Simulation summary

r²SCAN run on monoclinic In₂Se₂Te₂Zn (space group C2) finished: refractive index n_b (E ∥ b) = 2.758, n for E ∥ (θ = 1° from z, φ = 180° from x) = 2.765, n for E ∥ (θ = 89° from z, φ = 0° from x) = 2.904